First-principles data

We ran PBE on SrAg2Ga (R-3m, no. 166) and found that its unit cell volume (hexagonal axes, 12 atoms) is 300.8 Å³. When Li2HfZn2In (I4/mmm, no. 139) is calculated with HISS, the unit cell volume (24 atoms) is 409.1 Å³ and the volume per atom is 17.05 Å³. When TiTc2Sb (Fm-3m, no. 225) is calculated with r2SCAN+rVV10, the unit cell volume is 248.0 Å³ and the number of atoms in the cell is 16. When Ag4SnP10 (R3m, no. 160) is calculated with r2SCAN, the unit cell volume (hexagonal axes, 45 atoms) is 910.4 Å³. We ran PET-OMat-S+D3(BJ) (machine-learned potential) on In2GaAlN4 (Cm, no. 8) and found that its unit cell volume (16 atoms) is 212.5 Å³. We ran EAM (force field) on Ta2W7 (P-3m1) and found that its unit cell volume is 146.1 Å³ and its number of atoms in the cell is 9. We ran r2SCAN on YCuZrS4 (Imma, no. 74) and found that its unit cell volume is 608.2 Å³ and its number of atoms in the cell is 28. When In3SnSe4 (Pm-3m, no. 221) is calculated with r2SCAN, the unit cell volume (8 atoms) is 205.7 Å³. We ran r2SCAN on Sr3ZnGe3 (C2/m, no. 12) and found that its unit cell volume is 734.4 Å³, its number of formula units Z is 4 and its volume per atom is 26.23 Å³. When Ba2ZnWO6 (Fm-3m) is calculated with LDA, the unit cell volume is 512.4 Å³ and the number of formula units Z is 4. When lanthanum oxytelluride (I4/mmm, no. 139) is calculated with PET-OMat-S (machine-learned potential), the unit cell volume is 226.1 Å³, the number of formula units Z is 2 and the volume per atom is 22.61 Å³. When FeB (I41/amd) is calculated with LDA, the unit cell volume is 121.0 Å³ and the number of atoms in the cell is 16. We ran r2SCAN+rVV10 on Ba2ZrTiS6 (Cm) and found that its unit cell volume is 485.8 Å³ and its number of formula units Z is 2. We ran LDA on Ti2V3Pd (R-3m, no. 166) and found that its unit cell volume (hexagonal axes) is 256.1 Å³ and its number of formula units Z is 3. When Cs7Cu7O12(O2)2 (Cmcm, no. 63) is calculated with r2SCAN+U, the unit cell volume (Z = 4) is 2940 Å³. We ran PET-OMAD-S+D3(BJ) (machine-learned potential) on KLiBe2Sb2 (P-3m1) and found that its unit cell volume (6 atoms) is 119.8 Å³. We ran LDA on PbMgBiH (P4/nmm, no. 129) and found that its unit cell volume is 177.5 Å³ and its number of atoms in the cell is 8. We ran r2SCAN on Y3Cu4Si4 (Immm, no. 71) and found that its unit cell volume (22 atoms) is 368.1 Å³. We ran SevenNet-0 (machine-learned potential) on Cd8SeS3Te4 (P3m1, no. 156) and found that its unit cell volume is 505.5 Å³, its number of formula units Z is 1 and its volume per atom is 31.60 Å³. We ran r2SCAN on Fe3Co2 (I4/mmm) and found that its unit cell volume is 115.1 Å³ and its number of formula units Z is 2. When MgRu2Al2 (I4/mmm) is calculated with r2SCAN, the unit cell volume (10 atoms) is 144.0 Å³. When Ti2Nb3N5 (I4/mmm, no. 139) is calculated with SevenNet-0 (machine-learned potential), the unit cell volume (20 atoms) is 210.9 Å³. When LaPdGe2 (Cmcm, no. 63) is calculated with HSE06, the unit cell volume is 336.1 Å³, the number of atoms in the cell is 16 and the volume per atom is 21.01 Å³. When HfZr2Ti3NiAl2 (Amm2) is calculated with SevenNet-0 (machine-learned potential), the unit cell volume (18 atoms) is 329.1 Å³.